{"formula": "trigonal Hf9Si8N16", "sg": "P31m, #157", "xc": "r²SCAN", "E_form [eV/atom]": -1.40}
{"formula": "trigonal RaSr2O3 (radium strontium oxide)", "sg": "P-3m1, #164", "xc": "r²SCAN", "E_form [eV/atom]": -2.78}
{"formula": "tetragonal Fe-Pt-Zn compound FePt6Zn", "sg": "P4/mmm, #123", "xc": "r²SCAN", "E_form [eV/atom]": -0.34}
{"formula": "La12Co5Ge", "sg": "Immm", "xc": "r²SCAN", "E_form [eV/atom]": -0.11}
{"formula": "cubic K4Mg3VF12 (potassium magnesium vanadium fluoride)", "sg": "Im-3m, #229", "xc": "r2SCAN+U", "E_form [eV/atom]": -3.46}
{"formula": "CsSmMnSe3", "sg": "Cmcm", "xc": "r2SCAN+rVV10", "E_form [eV/atom]": -1.69}
{"formula": "cubic BaPdSi (barium palladium silicide)", "sg": "P2_13, #198", "xc": "r²SCAN", "E_form [eV/atom]": -0.80}
{"formula": "Na2Cu2CrSe4", "sg": "C2/m", "xc": "r²SCAN", "E_form [eV/atom]": -0.77}
{"formula": "triclinic Cu2TiV3(PO4)6", "sg": "P1, #1", "xc": "r2SCAN+U", "E_form [eV/atom]": -2.39}
{"formula": "triclinic Ti7C6 (titanium carbide)", "sg": "P-1, #2", "xc": "r²SCAN", "E_form [eV/atom]": -0.99}
{"formula": "triclinic C16H14N2O5", "sg": "P-1, #2", "xc": "r2SCAN+rVV10", "E_form [eV/atom]": -0.12}
{"formula": "rhombohedral CdZn6Te7 (cadmium zinc telluride)", "sg": "R3m, #160", "xc": "r2SCAN+D4", "remark": "doubtful: it includes the strain energy of another functional's geometry", "E_form [eV/atom]": -0.54}
{"formula": "monoclinic LaC2BrO6", "sg": "C2/c, #15", "xc": "r²SCAN", "E_form [eV/atom]": -1.86}
{"formula": "orthorhombic Hg2Sn2AsSb3", "sg": "Amm2, #38", "xc": "r²SCAN", "E_form [eV/atom]": 0.05}
{"formula": "Cr2FeC", "sg": "Pnma", "xc": "r²SCAN", "E_form [eV/atom]": 0.13}
{"formula": "triclinic CaPb3Ga4O10 (calcium lead gallium oxide)", "sg": "P1, #1", "xc": "MACE-MPA-0+D3(BJ) (machine-learned potential)", "E_form [eV/atom]": -1.88}
{"formula": "cubic Ra2PuSnO6 (radium plutonium tin oxide)", "sg": "Fm-3m, #225", "xc": "r²SCAN", "E_form [eV/atom]": -2.84}
{"formula": "ScMnCuSi2", "sg": "I-4m2", "xc": "r²SCAN", "E_form [eV/atom]": -0.51}
{"formula": "tetragonal Zn-In-Bi compound Zn2InBi2", "sg": "I4/mmm, #139", "xc": "r2SCAN+rVV10", "E_form [eV/atom]": 0.10}
{"formula": "cubic Ti-Ir-Rh compound Ti2IrRh", "sg": "Fm-3m, #225", "xc": "PET-OMat-S (machine-learned potential)", "E_form [eV/atom]": -0.78}
{"formula": "monoclinic SbSe2", "sg": "C2/m, #12", "xc": "r2SCAN+rVV10", "E_form [eV/atom]": -0.24}
{"formula": "AlN", "sg": "P42/mnm", "experiment": "AlN (P63mc): formation enthalpy -76.5 kcal/mol (298 K)", "xc": "HSE", "E_form [eV/atom]": -1.48}
{"formula": "YScNi2Sb2", "sg": "P-4m2", "xc": "r²SCAN", "E_form [eV/atom]": -0.97}
{"formula": "Ti8ZnSb2", "sg": "C2/m", "xc": "r²SCAN", "E_form [eV/atom]": -0.29}